r²SCAN predicts that tetragonal O8 Pa1 Sc1 Ti2 (I-4) has a Sc 3d orbital occupancy per atom of 1.1, a VBM-referenced center of mass of the occupied Sc 3d partial DOS of -2.82 eV, a Pa 6d orbital occupancy per atom of 1.5, a VBM-referenced center of mass of the occupied Pa 6d partial DOS of -3.75 eV, a Pa 5f orbital occupancy per atom of 1.4 and a VBM-referenced center of mass of the occupied Pa 5f partial DOS of -2.21 eV.

HSE06+BSE predicts that tetragonal O4 Ru1 (I-42m) (at p = 6 GPa) has an E_X (lowest bright state) of 2.939 eV.

r²SCAN+U+rVV10 gives orthorhombic Cl7 Cu4 Rb1 (Pmn21) a magnetization M of 0.17 μB/atom.

r²SCAN predicts that Fe2Co2Al7 (C2/m) has a stiffness coefficient c46 of 12.9 GPa.